DFT results

With GFN1-xTB (tight binding), we obtain for trigonal Ge7C in P3m1 a volume of the unit cell of 172.0 Å³, a number of atoms in the cell of 8 and a volume per atom of 21.50 Å³. With PET-OMat-S+D3(BJ) (machine-learned potential), we obtain for orthorhombic Ga2AlPAs2 in Imm2 a conventional cell volume (Z = 2) of 263.1 Å³. With DFT-LDA, we obtain for In2AlPAs2 in I-4m2 a unit cell volume of 297.9 Å³ and a number of formula units Z of 2. Calculations on AgCu2SbTe4 in I-42m with r2SCAN+rVV10 yield a unit cell volume (Z = 2) of 464.3 Å³.